Calculated properties

Q: What does r2SCAN give for HfTiZn [P4/nmm]?
A: The average interband dielectric loss factor ε″ over the 800–2500 nm band is 24.

Q: What does r2SCAN give for NbTi3 [#59]?
A: The average interband dielectric loss factor ε″ over the 800–2500 nm band is 41.

Q: What does r2SCAN+rVV10 give for LaBa2S3 [#12]?
A: The average interband dielectric loss factor ε″ over the 800–2500 nm band is 0.50.

Q: What does r2SCAN give for GaIrTi2 [#65]?
A: The average interband dielectric loss factor ε″ over the 800–2500 nm band is 33.

Q: What does r2SCAN give for Au2Al [Pnma]?
A: The average interband dielectric loss factor ε″ over the 800–2500 nm band is 35.

Q: What does r2SCAN give for Ga4RhY [#51]?
A: The average interband dielectric loss factor ε″ over the 800–2500 nm band is 27.

Q: What does r2SCAN give for MoMnGaC [P63mc]?
A: The average interband dielectric loss factor ε″ over the 800–2500 nm band is 32.

Task: estimate the r2SCAN+rVV10 result for Pd2Ba3P3 [#63].
Answer: average interband dielectric loss factor ε″ over the 800–2500 nm band 7.4

Q: What does r2SCAN give for Ca4MgZnGa2 [R-3m]?
A: The average interband dielectric loss factor ε″ over the 800–2500 nm band is 32.

Task: estimate the r2SCAN result for Zr4GeSb [#124].
Answer: average interband dielectric loss factor ε″ over the 800–2500 nm band 33